Calculated properties

Q: What does r2SCAN meta-GGA give for rhombohedral Hf<sub>2</sub>Ti<sub>2</sub>C<sub>3</sub>N in No. 160?
A: The G-modulus is 199 GPa and the Young's modulus is 473 GPa.

Q: What does r2SCAN meta-GGA give for a (010) slab of orthorhombic Sc<sub>2</sub>ZrO in No. 65 (outermost layer Sc, subsurface ZrO)?
A: The scalar surface stress ½ Tr f (positive if tensile) is 0.5 N/m.

Task: estimate the r2SCAN+rVV10 result for monoclinic C<sub>10</sub>H<sub>15</sub>NO<sub>2</sub>S in No. 4.
Answer: formation energy relative to the convex hull 166 meV per atom, cohesion energy 4.54 eV/atom and calculated density 1.42 g/cm³

Q: What does r2SCAN+rVV10 shifted to the HSE06 gap give for monoclinic K<sub>2</sub>Y<sub>2</sub>PuS<sub>6</sub> in No. 12?
A: The calculated onset–gap separation (E<sub>onset</sub> − E<sub>gap</sub>) is 0.18 eV, the E<sub>onset</sub> (direct absorption, α = 10/μm) is 3.49 eV, the direct absorption coefficient at 589 nm is 0.00 per μm and the theoretical maximum power conversion efficiency of a 0.5 μm thick solar cell from direct absorption is 15.2 %.

Q: What does r2SCAN+U give for triclinic Mn<sub>2</sub>Ti<sub>3</sub>V(PO<sub>4</sub>)<sub>6</sub> in No. 1?
A: The 45 component of the elastic stiffness tensor in Voigt notation is -2.2 GPa, the 46 component of the elastic stiffness tensor in Voigt notation is -1.7 GPa and the 56 component of the elastic stiffness tensor in Voigt notation is 2.1 GPa.

Task: estimate the HSE06 hybrid DFT result for rhombohedral Al<sub>6</sub>C<sub>3</sub>N<sub>2</sub> in No. 166.
Answer: κ<sub>L</sub> along a at 300 K (HSE06, BTE) 46.46 W/mK, lattice thermal conductivity along the b axis at 300 K from the Boltzmann transport equation with HSE06 46.46 W/mK, κ<sub>L</sub>,c (300 K, BTE, HSE06) 29.48 W/mK, mean free path above which phonons carry half of the heat at 300 K (Boltzmann transport, HSE06) 50.7 nm, isotropic average of κ<sub>l</sub> at 300 K in the absence of isotopic disorder (HSE06 Boltzmann transport calculation) 40.85 W/mK and relative contribution of four-phonon processes to the scattering of heat-carrying modes at 300 K, from the Boltzmann transport equation with HSE06 3.2 %

Q: What does r2SCAN meta-GGA give for monoclinic LiSmP<sub>4</sub>O<sub>12</sub> in No. 15?
A: The band center of the strongest IR absorption is 1030 cm-1, the absolute infrared intensity of the most intense band is 2713 km/mol, the total infrared intensity is 13420 km/mol and the maximum polar-mode LO frequency ω<sub>LO</sub> is 1336 cm-1.

Q: What does DD-RSH-CAM give for a Nb<sub>Si</sub> center in monoclinic MgSiAsP in No. 9?
A: The E(1+/0) - E<sub>VBM</sub> is 0.80 eV, the E<sub>CBM</sub> - E(1+/0) is 1.21 eV, the E(0/1-) - E<sub>VBM</sub> is 1.74 eV and the E<sub>CBM</sub> - E(0/1-) is 0.27 eV.

Task: estimate the r2SCAN with HSE06 band edges result for an As<sub>Ga</sub> center in α-gallium arsenate (in the growth regime where the defect forms most readily) (remark: further charges may be stable).
Answer: defect formation energy ΔH<sub>D</sub>,q (q = +2, E<sub>F</sub> = E<sub>V</sub>) -4.36 eV, defect formation energy ΔH<sub>D</sub>,q (q = +1, E<sub>F</sub> = E<sub>V</sub>) -1.37 eV and defect formation energy ΔH<sub>D</sub>,q (q = 0, E<sub>F</sub> = E<sub>V</sub>) 0.93 eV

Q: What does r2SCAN meta-GGA give for cubic CrFeAs in No. 216?
A: The C<sub>abs</sub>/V of a small sphere in water (400–700 nm) is 12 μm²/μm³ and the C<sub>abs</sub>/V of a small sphere in water (700–1350 nm) is 6.7 μm²/μm³.

Q: What does r2SCAN+rVV10 give for K2S in P63/mmc (remark: has imaginary modes)?
A: The minimum phonon frequency (negative if imaginary) is -44 cm-1, the frequency of the highest phonon mode is 273 cm-1 and the highest zone-centre LO frequency is 273 cm-1.

Task: estimate the r2SCAN + SOC result for orthorhombic HfSnS<sub>3</sub> in No. 62 (remark: The undoped crystal's own electrons and holes change the coefficient by 10 μV/K or more up to 10¹⁸ per cm³ at 900 K, and the second set's often at heavier doping and lower temperature too. Those values hang on the gap, and on giving electrons and holes the same relaxation time. r2SCAN usually makes a gap too narrow. HSE06 gives these bands a gap of 1.67 eV).
Answer: undoped electrical conductivity over relaxation time at 600 K 4e-05 ×10¹⁸ per Ω m s and undoped electrical conductivity over relaxation time at 900 K 0.0041 ×10¹⁸ per Ω m s

Task: estimate the r2SCAN meta-GGA result for cubic VMnFeIr in No. 216.
Answer: electronic DOS at the Fermi energy 0.40 per eV per atom

Q: What does r2SCAN meta-GGA give for the (100) surface of Pt4CuSn in C2/m (6.6 Å film)?
A: The electronic density of states near the Fermi level (within about 0.2 eV) is 0.684 states/eV per atom.

Task: estimate the r2SCAN+rVV10 result for monoclinic CsAgPmCl<sub>5</sub> in No. 15.
Answer: electron effective mass at 15° from the normal to the ab plane 0.52 m0, effective electron mass in the b direction 0.85 m0 and electron m* at 15° relative to the a axis 1.1 m0

Task: estimate the r2SCAN meta-GGA result for a (10-11) slab of hexagonal ZrCo<sub>3</sub>B<sub>2</sub> in No. 191 (outermost layer B, subsurface ZrCo<sub>2</sub>).
Answer: E<sub>vac</sub> − E<sub>F</sub> 4.42 eV

Q: What does r2SCAN with HSE06 band edges give for a v<sub>Y</sub> center in cubic YSc<sub>3</sub>O<sub>6</sub> in No. 206?
A: The ZPL (e⁻ capture at q = -2) is 3.66 eV, the E<sub>rel</sub> (e⁻ capture at q = -2) is 1.19 eV, the average phonon energy for electron capture in charge state -2 is 58 meV, the S (Huang–Rhys, lower bound) for e⁻ capture at q = -2 is 20.5, the classical electron capture barrier ΔE<sub>b</sub> (initial charge -2) is 1.27 eV and the E<sub>em</sub> (radiative e⁻ capture, initial charge -2) is 2.46 eV.

Task: estimate the HSE06 hybrid DFT result for tetragonal TlAgCoCl<sub>4</sub> in No. 82.
Answer: size of the largest magnetic moment inside any cobalt atomic sphere 2.62 μB

Q: What does r2SCAN + SOC give for electrons in Zr2N2S in P63/mmc (remark: The undoped crystal's own electrons and holes change the coefficient by 10 μV/K or more up to 10¹⁸ per cm³ at 900 K, and the second set's often at heavier doping and lower temperature too. Those values hang on the gap, and on giving electrons and holes the same relaxation time. r2SCAN usually makes a gap too narrow. HSE06 gives these bands a gap of 1.43 eV)?
A: The thermoelectric power at 900 K and a carrier density of 1e+18 cm⁻³ is -553 uV/K, the thermoelectric power at 900 K and a carrier density of 1e+19 cm⁻³ is -400 uV/K, the thermoelectric power at 900 K and a carrier density of 1e+20 cm⁻³ is -210 uV/K and the thermoelectric power at 900 K and a carrier density of 1e+21 cm⁻³ is -72 uV/K.

Q: What does vdW-DF-cx+U give for rhombohedral Lu<sub>2</sub>C in No. 166?
A: The average volume per atom is 20.0 A^3/atom.

Q: What does r2SCAN+U give for triclinic Ti<sub>15</sub>VO<sub>24</sub> in No. 1?
A: The 24 component of the elastic stiffness tensor in Voigt notation is 2.6 GPa, the 25 component of the elastic stiffness tensor in Voigt notation is -4.6 GPa, the 26 component of the elastic stiffness tensor in Voigt notation is -2.0 GPa, the 34 component of the elastic stiffness tensor in Voigt notation is -0.2 GPa, the 35 component of the elastic stiffness tensor in Voigt notation is -2.7 GPa and the 36 component of the elastic stiffness tensor in Voigt notation is -3.2 GPa.

Q: What does Boltzmann equation in PET-MAD, on a structure that the potential relaxed and DFT didn't give for Mg3Cd5S8 in R3m (temperature: 300)?
A: The four-phonon scattering rate normalized to the total rate for heat-carrying phonons at 300 K (BTE with MLP force constants) is 21.1 %, the Λ at κ<sub>cum</sub>/κ<sub>L</sub> = 0.5 (MLP-based phonon BTE, 300 K) is 34.4 nm, the MLIP lattice thermal conductivity in the a direction at 300 K from the phonon BTE is 8.93 W/mK, the κ<sub>ph</sub>,b (300 K, MLIP + BTE) is 8.93 W/mK and the c-axis phonon thermal conductivity κ<sub>ph</sub> at T = 300 K (Boltzmann transport equation, MLFF) is 4.00 W/mK.

Q: What does r2SCAN meta-GGA give for tetragonal BaRh<sub>2</sub>Sn<sub>2</sub> in No. 139?
A: The DOS at the Fermi level (SOC included) is 0.34 per eV per atom.

Task: estimate the r2SCAN meta-GGA result for tetragonal LaY<sub>9</sub>Sc<sub>2</sub> in No. 123.
Answer: La-5d N(E<sub>F</sub>) per eV per La atom 1.35, La-4f N(E<sub>F</sub>) per eV per La atom 0.15, Y-4d N(E<sub>F</sub>) per eV per Y atom 1.02 and Sc-3d N(E<sub>F</sub>) per eV per Sc atom 1.02